First-principles data

When Zr2Nb4C3N3 (P3m1) is calculated with PBE, the volume of the unit cell is 136.8 Å³ and the number of formula units Z is 1.